Calculated properties

Formula  Symmetry  System  Functional  Remark  Result
Na2CrSe3  C2/m, #12  -  DFT-r2SCAN  -  plasma frequency ωp 0.98 eV; rms band velocity at the Fermi level 1.68 ×10⁵ m/s; ρλ 94.4 ×10⁻¹⁶ Ω m²; min. plasma freq. 0.79 eV; largest principal plasma frequency 1.11 eV; product of resistivity and electron mean free path along the most favourable axis 73.0 ×10⁻¹⁶ Ω m²
lutetium pyrosilicate  P21/c, #14  for T = 600 K  DFT-r2SCAN  -  lattice thermal conductivity κL 3.4 W/m-K; lattice thermal conductivity κl in the absence of isotopic disorder 3.4 W/m-K; lattice thermal conductivity including grain-boundary scattering (100 nm grains) 2.5 W/m-K; lattice heat diffusivity 1.1 mm²/s; isochoric heat capacity Cv 2.95 MJ/(m³ K); anharmonic phonon line width in % of frequency (heat-capacity-weighted average) 3.8
La2Pd3CuGa4  P-4m2  -2.4% uniaxial strain along [100]  DFT-PBEsol  -  density of states within about 0.2 eV of the Fermi energy 0.629 states/eV per atom; longitudinal stress in uniaxial tension (+) or compression (−) -1.852 GPa
Zr2CoZn3  R-3m, #166  -  DFT-r2SCAN  -  μ_Zr 0.56 Bohr magnetons; μ_Co -1.73 Bohr magnetons
Ba2RhPt3Ge4  P-4m2, #115  -  DFT-r2SCAN  -  reflectance at a wavelength of 450 nm 44 %; reflectance at a wavelength of 550 nm 50 %; reflectance at a wavelength of 633 nm 61 %; reflectance at a wavelength of 650 nm 62 %
La3SnO6  R-3  (11-20) surface  DFT-r2SCAN  -  surface formation energy 0.71 J m-2
CaBiVO5  P-1, #2  -  DFT-r2SCAN  -  energy spacing of the two uppermost valence bands 0.54 eV
Pb4Cd2Se5Te  P-3m1, #164  -  PET-OMAD-S (machine-learned potential)  without LO-TO splitting  maximum zone-center phonon frequency (no LO-TO splitting) 143 1/cm
Mn6Fe7  R-3m, #166  -  DFT-r2SCAN  -  density ρ 7.17 g/cm3; energy relative to competing phases 35 meV per atom; cohesive energy of the solid 3.97 eV/atom; DOS(EF) 0.52 per eV per atom
Ni6ZnAl8  R-3, #148  -  DFT-r2SCAN  -  nickel 3d density of states at the Fermi energy per eV per nickel atom 0.26; zinc 3d density of states at the Fermi energy per eV per zinc atom 0.016; aluminum 3p density of states at the Fermi energy per eV per aluminum atom 0.20
Ni2Si(100)/Ta3I7(001) junction  -  -  r2SCAN+rVV10  this method failed a lab check: work of separation  work of separation 0.640 J m-2
Co6Ga5Ge  Cmmm  -  DFT-r2SCAN  -  calculated E_gap 0.00 eV
ZrNbAl2  Pnma, #62  -  DFT-r2SCAN  -  interband imaginary permittivity ε″ at 0.5 eV 60; interband imaginary permittivity ε″ at 0.75 eV 45; interband imaginary permittivity ε″ at 1 eV 33; interband imaginary permittivity ε″ at 1.25 eV 30; interband imaginary permittivity ε″ at 1.5 eV 28; interband imaginary permittivity ε″ at 2 eV 20
Cs3Cu2HgCl9  P-3m1, #164  -  r2SCAN+U+rVV10  -  total magnetic moment per atom 0.06 μB per atom
Ra2SrBi2  Cmc21  -  r2SCAN+rVV10  -  Bi 6s orbital occupancy per atom 1.8; mean energy of the filled bismuth 6s states measured from the valence band edge -9.37 eV; Bi 6p orbital occupancy per atom 4.9; mean energy of the filled bismuth 6p states measured from the valence band edge -0.85 eV
K2SrPuF8  I-4m2, #119  -  r2SCAN+U  -  modulus of the Pu atomic spin moment with SO coupling 3.45 Bohr magnetons; net spin moment with SOC 3.85 μB per formula unit
Mg3CoPd2In3  P-62m, #189  -  r2SCAN with spin–orbit coupling  -  cobalt orbital moment m_orb for S ∥ c 0.091 Bohr magnetons; cobalt orbital moment m_orb for S ∥ a 0.086 Bohr magnetons
TmMo2O7F  P2/c, #13  -  r2SCAN shifted to the HSE06 gap  -  index of refraction at 589 nm along a principal axis tilted 9° from a 2.09; n (E ∥ b, λ = 589 nm) 2.10; refractive index at 589 nm approximately along c* 2.12
ZnSnAsP  I212121, #24  O incorporated on the As sublattice (O_As)  DFT-HSE06  -  charge-state transition level (1−/1+) referenced to the VBM 0.72 eV; charge-state transition level (1−/1+) under the CBM 0.42 eV
erbium phosphate  I41/amd, #141  Er-site vacancy (V_Er)  r2SCAN with HSE06 band edges  4f levels left out  charge-state transition level (3−/2−) referenced to the VBM 2.61 eV; charge-state transition level (3−/2−) under the CBM 5.48 eV
TlWH2Cl8  P-1, #2  -  r2SCAN+U+rVV10  -  E_hull 13 meV per atom; density ρ 4.06 g/cm3
Mo2AlC  R3m, #160  -  DFT-r2SCAN  -  unscreened free-carrier plasma energy ħω_p 5.10 eV; lowest bare plasma energy over all polarisations 3.32 eV; lowest volume plasmon energy Ep 22.90 eV; opaque-surface solar absorptance α_sol 45 %; VLT (10 nm film) 28 %; energy width ΔE of the hyperbolic window 0.06 eV
Li2AlF5  Cmcm, #63  -  DFT-r2SCAN  -  E_form -3.52 eV/atom
ZrPtGa  P-62c  (10-11) surface  DFT-r2SCAN  -  surface formation energy 1.85 J m-2